Ni4Pd3Pt in I4/mmm was studied in PBEsol, where its magnetization M equals 0.53 μB/atom.
Within r²SCAN, InAg3La3 in C2/m is found to have a magnetization M of 0.09 μB/atom.
Within r²SCAN, Cr4MnCuS8 in F-43m is found to have a magnetization M of 1.14 μB/atom.
CoZrGe2 in P4/nmm was studied in r2SCAN+rVV10, where its magnetization M equals 0.00 μB/atom.
Within r²SCAN, Gd3AlCrS7 in P1 is found to have a magnetization M of 0.58 μB/atom.
Within r²SCAN, Ni12Pt3Al in P4/mmm is found to have a magnetization M of 0.57 μB/atom.
Within r2SCAN+D3(BJ), MnCa2O3Br in P4/nmm (remark: not the ground state) is found to have a magnetization M of 0.57 μB/atom.
Within TASK, GaMnNbC in P-6m2 is found to have a magnetization M of 0.70 μB/atom.